Computed values

At the DFT-r2SCAN level, Ti2Pt3Si4 (Cmce) shows an avg. Bader charge (Ti) of 1.33 e, an avg. Bader charge (Pt) of -1.84 e and an avg. Bader charge (Si) of 0.71 e.

At the r2SCAN+rVV10 level, Fr2LuAgBr6 (Fm-3m) shows an avg. Bader charge (Fr) of 0.87 e, an avg. Bader charge (Ag) of 0.57 e, an avg. Bader charge (Lu) of 2.02 e and an avg. Bader charge (Br) of -0.72 e.

According to DFT-r2SCAN, Mg2Pd8As (Immm) has an avg. Bader charge (Mg) of 1.61 e, an avg. Bader charge (Pd) of -0.44 e and an avg. Bader charge (As) of 0.27 e.

At the r2SCAN+rVV10 level, C36H34O4 (P-1) shows an avg. Bader charge (C) of 0.10 e, an avg. Bader charge (H) of 0.03 e and an avg. Bader charge (O) of -1.17 e.

At the r2SCAN+rVV10 level, Cs2Ca3Br8 (C2/m) shows an avg. Bader charge (Cs) of 0.86 e, an avg. Bader charge (Ca) of 1.57 e and an avg. Bader charge (Br) of -0.80 e.

According to r2SCAN+rVV10, ordered AgAlTe1.5Se0.5 (C2) has an avg. Bader charge (Ag) of 0.21 e, an avg. Bader charge (Al) of 2.06 e, an avg. Bader charge (Te) of -1.08 e and an avg. Bader charge (Se) of -1.28 e.

According to DFT-r2SCAN, Eu2Si (Pnma) has an avg. Bader charge (Eu) of 1.09 e and an avg. Bader charge (Si) of -2.19 e.

At the DFT-r2SCAN level, Tb2Pt7In16 (Cmmm) shows an avg. Bader charge (Tb) of 1.57 e, an avg. Bader charge (Pt) of -1.42 e and an avg. Bader charge (In) of 0.43 e.

According to DFT-r2SCAN, MgCrSe2 (P4/mmm) has an avg. Bader charge (Mg) of 1.69 e, an avg. Bader charge (Cr) of 1.11 e and an avg. Bader charge (Se) of -1.40 e.

According to DFT-r2SCAN, AgZn3Ga (Cmcm) has an avg. Bader charge (Ag) of -0.29 e, an avg. Bader charge (Zn) of 0.11 e and an avg. Bader charge (Ga) of -0.05 e.

According to DFT-r2SCAN, hexagonal Laves phase VBe2 has an avg. Bader charge (V) of 0.52 e.

At the DFT-r2SCAN level, Mg2Pd9Sn (P4/mmm) shows an avg. Bader charge (Mg) of 1.62 e, an avg. Bader charge (Pd) of -0.46 e and an avg. Bader charge (Sn) of 0.90 e.